First-principles data

formula; symmetry; system; expt.; functional; remark; result
NaNd2OsO6; P2_1/c, #14; T = 300 K; -; r²SCAN; -; "frequency at 50% cumulative lattice thermal conductivity for 100 nm grains 58 1/cm; frequency at 90% cumulative lattice thermal conductivity for 100 nm grains 168 1/cm"
ZrSc7Pt4Zn2; C2/m, #12; dopants close together; -; GGA-PBEsol; -; "average DOS within approximately ±0.4 eV of the Fermi level 0.785 states/eV per atom; pairwise interaction energy ΔE_int (positive = repulsive) 0.007 eV"
Bi6TiO8(PO4)2; C2, #5; -; -; r²SCAN; signs depend on the cell's orientation; "d34 coefficient -30.5 pC/N; d36 coefficient -19.9 pC/N"
Ca3ZnSc3S8; R-3m, #166; -; -; r²SCAN; -; "CIE L* 49; redness (a*) -1; yellowness (b*) -8; C*ab 8"
Pd8SnTe2; Cm, #8; -; -; r²SCAN; -; "shortest Pd–Te distance 2.61 Å; shortest Pd–Sn distance 2.66 Å"
Ce3Al; Pm-3m, #221; -; -; r²SCAN; -; "CIE L* 85; redness (a*) -2; yellowness (b*) 5; C*ab 5"
Ra3CoN3; P6_3/m, #176; -; -; r²SCAN; -; number of interstitial electrons per formula unit 0.06
SrPt2Cd3; P6/mmm, #191; -; -; mBEEF; -; ΔEf -0.47 eV/atom
SrPdCu; Pnma, #62; -; -; r²SCAN; -; bulk modulus K 61 GPa
Cd2GeSiAs2P2; C2, #5; -; -; PET-OMAD-S (machine-learned potential); -; "Voigt–Reuss–Hill shear modulus 31.76 GPa; E_Hill 82.55 GPa; highest phonon frequency at q = 0 for the cell used in the calculation 443.2 1/cm; alloy formation enthalpy from the I-4 parent compounds Cd2GeSiP4 and Cd2GeSiAs4 4.863 meV atom⁻¹; Hill-averaged Poisson ratio 0.300; longitudinal sound velocity vl (polycrystalline) 4.770 km s⁻¹"
Y4SiTeSe2; P2/m; -; -; r²SCAN+rVV10; -; second-order elastic constant C46 22.2 GPa
Sr(111) on NiGe(011); -; -; -; r²SCAN+rVV10; -; vertical distance across the interface 1.74 Å
C; R-3m; -; C (diamond, Fd-3m): highest zone-centre phonon 1332 cm⁻¹ (single crystal, Raman); r²SCAN+rVV10; "has imaginary modes; without LO-TO splitting"; maximum zone-center phonon frequency (no LO-TO splitting) 1593 1/cm
amorphous In80W20 oxide; -; -; -; r²SCAN+rVV10; "a learned potential made the glass; this method failed its lab check; its conductivities tend to be low"; "kAF (T = 100 K) 0.387 W/m·K; kAF (T = 150 K) 0.495 W/m·K; kAF (T = 200 K) 0.569 W/m·K; kAF (T = 250 K) 0.619 W/m·K; kAF (T = 400 K) 0.698 W/m·K; kAF (T = 500 K) 0.722 W/m·K"
RbCl(110)/CuInS2(110) heterojunction; -; -; -; r²SCAN+rVV10 with HSE06 band edges; -; "VBO (film relative to the substrate) -3.13 eV; CBO (film relative to the substrate) 1.98 eV"
WOBr4 (tungsten(VI) oxytetrabromide); I4, #79; O vacancy, host decomposition products as atomic reservoirs; -; r²SCAN+rVV10 with HSE06 band edges; further charges may be stable; "E_f(q = +2, EF = E_VBM) -1.36 eV; E_f(q = +1, EF = E_VBM) -0.13 eV"
VW7; P4/mmm, #123; -; -; HSE; doubtful: it includes the strain energy of another functional's geometry; ΔEf -0.06 eV/atom
HfZr2Ti2N5; Immm, #71; (001) face, 15.6 Å thick layer; -; WC; -; E_vac − EF 2.42 eV
amorphous 83.7TiO2–9.9Al2O3–3.5Bi2O3–2.9Nb2O5 (mol%); -; -; -; r²SCAN+rVV10; a learned potential made the glass; "ρ 4.348 g/cc; modulus of elasticity 130.271 GPa; average coordination number of the cations 5.652; average bond length d_avg 1.968 Å; E_form -3.158 eV/atom"
CrPt5As; P4/mmm, #123; -; -; GGA-PBEsol; -; ΔEf -0.21 eV/atom
Na2Pb2US6; C2/m; -; -; r²SCAN+rVV10 shifted to the HSE06 gap; -; "index of refraction at 589 nm for light polarized perpendicular to the ab-plane 2.54; a-axis refractive index at 589 nm 3.10; index of refraction for b-polarized light (589 nm) 3.12"
Sb2SSe2; R3m, #160; -; -; r²SCAN-L; -; direction-averaged hole mass mh (harmonic mean) 0.755 m_e
La2RuRh3Sb4; P-4m2, #115; -; -; r²SCAN; metallic, and in good metals electrons carry most of the heat; "ratio of bulk modulus to shear modulus 2.71; vl 4.58 km s⁻¹; transverse wave speed cT 2.28 km s⁻¹; average sound velocity 2.55 km s⁻¹; characteristic Debye temperature Θ 273 K; minimum lattice thermal conductivity κ_min 0.65 W/m·K"
Na5HCl4; R-3m; (11-20) surface, 5.8 Å film; -; HSE; -; "slab thickness d between the centres of the outermost atoms 4.021 Å; minimum distance between any two atoms 2.395 Å"
Ca2Fe(BO3)2; P-1, #2; -; -; r²SCAN+U; -; bulk modulus K 114 GPa
K3(SeO4)F; I4/mcm, #140; mobile electrons; -; r²SCAN+SOC; -; "thermopower S with 1e+18 carriers/cm³ at 300 K -438 μV/K; thermopower S with 1e+19 carriers/cm³ at 300 K -245 μV/K; thermopower S with 1e+20 carriers/cm³ at 300 K -88 μV/K; thermopower S with 1e+21 carriers/cm³ at 300 K -21 μV/K"
Rb3AuI2; Immm, #71; -; -; r²SCAN+rVV10; -; "effective mass of holes in the b direction 2.7 m_e; hole effective mass along [100] 3.4 m_e"
Ba2In2O5 (barium indate); P4/mmm, #123; -; -; HSE06+SOC; -; Seebeck coefficient S (undoped, DOS scattering, 900 K) -793 μV/K
NiPdGe; Pnma; -; -; r²SCAN; -; first-step mass gain due to S uptake 13.5 %
Ca3Nb4O12F2; R-3m, #166; -; -; r²SCAN; -; valence-band separation Ev1 − Ev2 0.02 eV
NaHgCl3; Pnma; electrons; -; r²SCAN+SOC; -; "thermopower S with 1e+18 carriers/cm³ at 300 K -425 μV/K; thermopower S with 1e+19 carriers/cm³ at 300 K -234 μV/K; thermopower S with 1e+20 carriers/cm³ at 300 K -83 μV/K"
ordered Hf0.8Ti0.2N; R-3m, #166; -; -; r²SCAN; -; "D(EF) with spin-orbit interaction 0.33 per eV per atom; cohesive energy per atom with spin-orbit coupling (SOC) 7.14 eV/atom"